Simulation summary

Compound  Symmetry  Method  Volume [Å³/atom]
HfTeHBr  R3m  rev-vdW-DF2  20.7